Task: estimate the r²SCAN result for IrNi$_{7}$Si$_{8}$ (Cm, No. 8).
Answer: average DOS within approximately ±0.4 eV of the Fermi level 0.248 states/eV per atom